Simulation summary

Compound, Space group, Theory, Electron-phonon coupling λ
NiCu₇, Fm-3m, linear response in r2SCAN, 0.09